Computed values

According to DFT (r2SCAN), RaNiO3 (space group P4mm, tetragonal) has a magnetic moment of 2.0 μB per formula unit.